DFT results

Q: What does DFT (LDA) give for monoclinic Bi<sub>2</sub>Te<sub>3</sub> (bismuth telluride) (space group Cm)?
A: The cell volume (10 atoms) is 337.2 Å³ and the volume per atom is 33.72 Å³.

Task: estimate the DFT-PBEsol result for monoclinic SnTaNbS<sub>5</sub>O (space group Cm).
Answer: conventional cell volume 381.0 Å³, number of formula units Z 2 and volume per atom 21.17 Å³

Q: What does PBE+U give for rhombohedral Li<sub>4</sub>MgCr<sub>3</sub>O<sub>8</sub> (space group R-3m)?
A: The unit cell volume (hexagonal axes, Z = 3) is 435.4 Å³.

Task: estimate the DFT-HSE06 result for rhombohedral BeHg<sub>2</sub>Zn<sub>2</sub>Te<sub>5</sub> (space group R3m).
Answer: unit cell volume (hexagonal axes) 904.2 Å³, number of formula units Z 3 and volume per atom 30.14 Å³